{"compound": "CdNaGe", "space_group": "Imm2, No. 44", "method": "r²SCAN", "Ge–Ge nearest-neighbor distance [angstrom]": 2.65, "shortest Cd–Ge bond length [angstrom]": 2.74, "shortest Na–Cd bond length [angstrom]": 3.14, "shortest Na–Ge bond length [angstrom]": 3.17}
{"compound": "TcMg3H7", "space_group": "P63/mmc, No. 194", "method": "r²SCAN", "shortest Tc–H bond length [angstrom]": 1.74, "shortest Mg–H bond length [angstrom]": 1.91}
{"compound": "Bi2Po2S", "space_group": "R-3m, No. 166", "method": "r2SCAN+rVV10", "shortest Bi–S bond length [angstrom]": 3.02, "shortest Bi–Po bond length [angstrom]": 3.11}
{"compound": "PtSO4", "space_group": "P42/m, No. 84", "method": "r²SCAN", "shortest S–O bond length [angstrom]": 1.49, "shortest Pt–O bond length [angstrom]": 2.02}
{"compound": "Ca2K2Ge2O7", "space_group": "P-31m, No. 162", "method": "r²SCAN", "shortest Ge–O bond length [angstrom]": 1.75, "shortest Ca–O bond length [angstrom]": 2.35, "shortest K–O bond length [angstrom]": 2.91}
{"compound": "NiPtAg2", "space_group": "P4mm", "method": "r²SCAN", "shortest Ni–Pt bond length [angstrom]": 2.56, "shortest Ni–Ag bond length [angstrom]": 2.71, "Ag–Ag nearest-neighbor distance [angstrom]": 2.79}
{"compound": "C2H10CrN2O4", "space_group": "P212121", "method": "r2SCAN+U+rVV10", "shortest N–H bond length [angstrom]": 1.04, "shortest H–C bond length [angstrom]": 1.09, "shortest Cr–O bond length [angstrom]": 1.61}
{"compound": "PaFr2Br6", "space_group": "Fm-3m, No. 225", "method": "r2SCAN+rVV10", "shortest Pa–Br bond length [angstrom]": 2.80, "shortest Fr–Br bond length [angstrom]": 3.94}
{"compound": "IrNa2KBr6", "space_group": "R3, No. 146", "method": "r2SCAN+rVV10", "shortest Ir–Br bond length [angstrom]": 2.49, "shortest Na–Br bond length [angstrom]": 2.86, "shortest K–Br bond length [angstrom]": 3.11}
{"compound": "Mg(NO3)2·2H2O", "space_group": "P21/c, No. 14", "method": "r2SCAN+rVV10", "shortest H–O bond length [angstrom]": 0.97, "shortest N–O bond length [angstrom]": 1.24, "shortest Mg–O bond length [angstrom]": 2.04}
{"compound": "ordered Hg0.5Cd0.5O", "space_group": "R-3m, No. 166", "method": "r²SCAN", "shortest Hg–O bond length [angstrom]": 1.97, "shortest Cd–O bond length [angstrom]": 2.31}
{"compound": "UIn2NaBr8", "space_group": "P2/m, No. 10", "method": "r2SCAN+rVV10", "shortest In–Br bond length [angstrom]": 2.82, "shortest U–Br bond length [angstrom]": 2.85, "shortest Na–Br bond length [angstrom]": 2.92}